DFT (r2SCAN) predicts that ScNi6Ge4 (P-6m2) has a 400–700 nm absorption cross section per volume of a sphere in water in the small-particle limit of 15 μm²/μm³ and a 700–1350 nm absorption cross section per volume of a sphere in water in the small-particle limit of 5.3 μm²/μm³.
DFT (r2SCAN) predicts that Er7Ni2Te2 (Imm2) has a 400–700 nm absorption cross section per volume of a sphere in water in the small-particle limit of 19 μm²/μm³ and a 700–1350 nm absorption cross section per volume of a sphere in water in the small-particle limit of 6.7 μm²/μm³.
r2SCAN+rVV10 predicts that BaBiP (Cmcm) has a 400–700 nm absorption cross section per volume of a sphere in water in the small-particle limit of 31 μm²/μm³ and a 700–1350 nm absorption cross section per volume of a sphere in water in the small-particle limit of 1.6 μm²/μm³.
DFT (r2SCAN) predicts that MgAg4 (I4/m) has a 400–700 nm absorption cross section per volume of a sphere in water in the small-particle limit of 36 μm²/μm³ and a 700–1350 nm absorption cross section per volume of a sphere in water in the small-particle limit of 0.58 μm²/μm³.
r2SCAN+rVV10 predicts that Ba3Au2Bi4 (C2/m) has a 400–700 nm absorption cross section per volume of a sphere in water in the small-particle limit of 16 μm²/μm³ and a 700–1350 nm absorption cross section per volume of a sphere in water in the small-particle limit of 5.0 μm²/μm³.
DFT (r2SCAN) predicts that Sc2IO6 (P4_2/mnm) has a 400–700 nm absorption cross section per volume of a sphere in water in the small-particle limit of 3.0 μm²/μm³ and a 700–1350 nm absorption cross section per volume of a sphere in water in the small-particle limit of 0.86 μm²/μm³.
DFT (r2SCAN) gives Ca2LaNi4Al2 (C2/m) a 400–700 nm absorption cross section per volume of a sphere in water in the small-particle limit of 21 μm²/μm³ and a 700–1350 nm absorption cross section per volume of a sphere in water in the small-particle limit of 6.0 μm²/μm³.
DFT (r2SCAN) gives Ba3Zn4Sn4 (Immm) a 400–700 nm absorption cross section per volume of a sphere in water in the small-particle limit of 14 μm²/μm³ and a 700–1350 nm absorption cross section per volume of a sphere in water in the small-particle limit of 4.6 μm²/μm³.
DFT (r2SCAN) gives SrZnAs2 (I4/mmm) a 400–700 nm absorption cross section per volume of a sphere in water in the small-particle limit of 13 μm²/μm³ and a 700–1350 nm absorption cross section per volume of a sphere in water in the small-particle limit of 11 μm²/μm³.
r2SCAN+U predicts that Ba2FeReO6 (I4/mmm) has a 400–700 nm absorption cross section per volume of a sphere in water in the small-particle limit of 2.8 μm²/μm³ and a 700–1350 nm absorption cross section per volume of a sphere in water in the small-particle limit of 7.0 μm²/μm³.
DFT (r2SCAN) predicts that Ca5YAu6 (Immm) has a 400–700 nm absorption cross section per volume of a sphere in water in the small-particle limit of 39 μm²/μm³ and a 700–1350 nm absorption cross section per volume of a sphere in water in the small-particle limit of 4.4 μm²/μm³.
r2SCAN+rVV10 gives InSn2Bi (I-42d) a 400–700 nm absorption cross section per volume of a sphere in water in the small-particle limit of 11 μm²/μm³ and a 700–1350 nm absorption cross section per volume of a sphere in water in the small-particle limit of 5.6 μm²/μm³.
DFT (r2SCAN) predicts that LaIr2Al5 (Immm) has a 400–700 nm absorption cross section per volume of a sphere in water in the small-particle limit of 20 μm²/μm³ and a 700–1350 nm absorption cross section per volume of a sphere in water in the small-particle limit of 5.5 μm²/μm³.
DFT (r2SCAN) gives YCo2Ga2 (P4/nmm) a 400–700 nm absorption cross section per volume of a sphere in water in the small-particle limit of 22 μm²/μm³ and a 700–1350 nm absorption cross section per volume of a sphere in water in the small-particle limit of 4.7 μm²/μm³.
DFT (r2SCAN) gives Zr5Si (Cmmm) a 400–700 nm absorption cross section per volume of a sphere in water in the small-particle limit of 14 μm²/μm³ and a 700–1350 nm absorption cross section per volume of a sphere in water in the small-particle limit of 4.5 μm²/μm³.
DFT (r2SCAN) predicts that Dy3Os (Pnma) has a 400–700 nm absorption cross section per volume of a sphere in water in the small-particle limit of 13 μm²/μm³ and a 700–1350 nm absorption cross section per volume of a sphere in water in the small-particle limit of 5.7 μm²/μm³.
DFT (r2SCAN) gives MnNi2InN (P4/mmm) a 400–700 nm absorption cross section per volume of a sphere in water in the small-particle limit of 14 μm²/μm³ and a 700–1350 nm absorption cross section per volume of a sphere in water in the small-particle limit of 6.3 μm²/μm³.
DFT (r2SCAN) predicts that Ni6SiAs (P4/mmm) has a 400–700 nm absorption cross section per volume of a sphere in water in the small-particle limit of 17 μm²/μm³ and a 700–1350 nm absorption cross section per volume of a sphere in water in the small-particle limit of 2.3 μm²/μm³.
DFT (r2SCAN) predicts that La3Ru3Al (Cmcm) has a 400–700 nm absorption cross section per volume of a sphere in water in the small-particle limit of 12 μm²/μm³ and a 700–1350 nm absorption cross section per volume of a sphere in water in the small-particle limit of 3.9 μm²/μm³.
DFT (r2SCAN) gives MgAgAs (Pnma) a 400–700 nm absorption cross section per volume of a sphere in water in the small-particle limit of 7.2 μm²/μm³ and a 700–1350 nm absorption cross section per volume of a sphere in water in the small-particle limit of 1.5 μm²/μm³.
DFT (r2SCAN) gives Ba6Ag5In (Immm) a 400–700 nm absorption cross section per volume of a sphere in water in the small-particle limit of 23 μm²/μm³ and a 700–1350 nm absorption cross section per volume of a sphere in water in the small-particle limit of 14 μm²/μm³.
DFT (r2SCAN) predicts that Fe3Ni5 (Cmmm) has a 400–700 nm absorption cross section per volume of a sphere in water in the small-particle limit of 13 μm²/μm³ and a 700–1350 nm absorption cross section per volume of a sphere in water in the small-particle limit of 4.4 μm²/μm³.
r2SCAN+rVV10 predicts that La4TeSeS2 (P2/m) has a 400–700 nm absorption cross section per volume of a sphere in water in the small-particle limit of 29 μm²/μm³ and a 700–1350 nm absorption cross section per volume of a sphere in water in the small-particle limit of 13 μm²/μm³.
DFT (r2SCAN) predicts that SrScPd2Al (I-4m2) has a 400–700 nm absorption cross section per volume of a sphere in water in the small-particle limit of 23 μm²/μm³ and a 700–1350 nm absorption cross section per volume of a sphere in water in the small-particle limit of 7.1 μm²/μm³.
DFT (r2SCAN) predicts that Pd3Pt2Sb2 (C2/m) has a 400–700 nm absorption cross section per volume of a sphere in water in the small-particle limit of 18 μm²/μm³ and a 700–1350 nm absorption cross section per volume of a sphere in water in the small-particle limit of 5.3 μm²/μm³.
DFT (r2SCAN) gives Nb2CrRu (P4/mmm) a 400–700 nm absorption cross section per volume of a sphere in water in the small-particle limit of 9.0 μm²/μm³ and a 700–1350 nm absorption cross section per volume of a sphere in water in the small-particle limit of 2.6 μm²/μm³.
DFT (r2SCAN) predicts that Au4Sn (C2/m) has a 400–700 nm absorption cross section per volume of a sphere in water in the small-particle limit of 17 μm²/μm³ and a 700–1350 nm absorption cross section per volume of a sphere in water in the small-particle limit of 2.5 μm²/μm³.
DFT (r2SCAN) predicts that ZrTi2Cu (P4/mmm) has a 400–700 nm absorption cross section per volume of a sphere in water in the small-particle limit of 16 μm²/μm³ and a 700–1350 nm absorption cross section per volume of a sphere in water in the small-particle limit of 4.3 μm²/μm³.
DFT (r2SCAN) predicts that YSc2Mg (P4mm) has a 400–700 nm absorption cross section per volume of a sphere in water in the small-particle limit of 22 μm²/μm³ and a 700–1350 nm absorption cross section per volume of a sphere in water in the small-particle limit of 6.7 μm²/μm³.
DFT (r2SCAN) gives CaV2Ir2 (I4/mmm) a 400–700 nm absorption cross section per volume of a sphere in water in the small-particle limit of 14 μm²/μm³ and a 700–1350 nm absorption cross section per volume of a sphere in water in the small-particle limit of 5.8 μm²/μm³.
DFT (r2SCAN) predicts that Hf2AuIn (P4/mmm) has a 400–700 nm absorption cross section per volume of a sphere in water in the small-particle limit of 18 μm²/μm³ and a 700–1350 nm absorption cross section per volume of a sphere in water in the small-particle limit of 5.6 μm²/μm³.
r2SCAN+rVV10 predicts that BiSnSe (R3m) has a 400–700 nm absorption cross section per volume of a sphere in water in the small-particle limit of 8.9 μm²/μm³ and a 700–1350 nm absorption cross section per volume of a sphere in water in the small-particle limit of 2.7 μm²/μm³.